Calculated properties

crystal, space group, method, result, observed
L10 NiCu, P4/mmm, r²SCAN, volume per atom 10.9 Å^3/atom, -
CaZr₂TaP₄, R3̄m, GGA-PBE, total magnetic moment per atom 0.00 μB/atom, -
LuInGa₂O₆, Cm, r²SCAN, formation enthalpy -2.46 eV atom⁻¹, -
strontiofluorite (SrF₂), -, GGA-PBEsol, bulk modulus B 74 GPa, "bulk modulus 74.5 GPa (fluorite, low-temperature limit)"